First-principles data

formula; symmetry; system; functional; calculated min. direct gap [eV]
Pb3SnSe2Te2; Cm; (010) surface, 4.4 Å film; DFT (LDA); 1.166